Computed values

hexagonal LaBr3(10-11) with a tetragonal Mo2B(211) overlayer
functional: r2SCAN+rVV10 with HSE06 band edges
remark: this method failed a lab check: a barrier's change between two metals on one substrate
electron injection barrier: 1.58 eV
hole injection barrier: 2.82 eV

P63/mmc TaS2(0001) on Fd-3m C(111)
functional: r2SCAN+rVV10 with HSE06 band edges
remark: this method failed a lab check: a barrier's change between two metals on one substrate
electron injection barrier: 3.32 eV
hole injection barrier: 1.98 eV